First-principles data

Task: estimate the PBE result for zircon-type ThGeO₄.
Answer: unit cell volume 352.3 Å³ and number of atoms in the cell 24

Task: estimate the r2SCAN result for MgTi₃N (Pm-3m, no. 221).
Answer: unit-cell volume 72.95 Å³ and number of atoms in the cell 5

Task: estimate the r2SCAN result for La4GaAl (C2/m).
Answer: cell volume 355.6 Å³ and number of atoms in the cell 12

Task: estimate the PBEsol result for Nb₄MnRu (Pmmn, no. 59).
Answer: unit cell volume (Z = 2) 187.3 Å³

Q: What does PBEsol give for CuPdAgIn (F-43m, no. 216)?
A: The volume of the conventional unit cell is 250.7 Å³, the number of atoms in the cell is 16 and the volume per atom is 15.67 Å³.

Task: estimate the r2SCAN result for Cr₂SeS₂ (P1, no. 1).
Answer: unit cell volume (10 atoms) 182.1 Å³

Task: estimate the r2SCAN result for Ca₃InAs₂N (Immm, no. 71).
Answer: cell volume 308.4 Å³ and number of atoms in the cell 14

Task: estimate the BEEF-vdW result for ZrSe (P6₃/mmc, no. 194).
Answer: unit-cell volume 80.89 Å³ and number of formula units Z 2

Q: What does r2SCAN give for BaCaAg (P2₁/c, no. 14)?
A: The unit cell volume (Z = 4) is 457.3 Å³.

Task: estimate the r2SCAN result for SrAl₂S₄ (Cccm, no. 66).
Answer: conventional cell volume (Z = 4) 663.3 Å³

Q: What does r²SCAN+U give for Ba₂CoWO₆ (Fm-3m, no. 225)?
A: The volume of the unit cell (40 atoms) is 536.4 Å³.

Q: What does PBE give for HfZrRe₄ (P-3m1, no. 164)?
A: The unit cell volume is 209.4 Å³, the number of formula units Z is 2 and the volume per atom is 17.45 Å³.